DFT results

formula & symmetry & theory & result \\
\hline
LuFe12 & I4/mmm & r²SCAN & density 8.33 g/cm3; energy above the convex hull of competing phases 42 meV atom⁻¹; cohesive energy 4.62 eV/atom; DOS(E$_{F}$) 0.52 per eV per atom \\
CaMn3Ge4O12 & Im-3 & r²SCAN & density 5.77 g/cm3; energy above the convex hull of competing phases 95 meV atom⁻¹; cohesive energy 5.03 eV/atom \\